DFT results

DFT-r2SCAN gives Zr4C2O [C2/m] a unit cell volume of 203.1 Å³, a number of atoms in the cell of 14 and a volume per atom of 14.51 Å³.